Calculated properties

[r²SCAN] Pd2AuSn4 [C2/m]: DOS at E_F = 0.34 per eV per atom
[r²SCAN] Sc6Rh5 [Immm]: DOS at E_F = 0.48 per eV per atom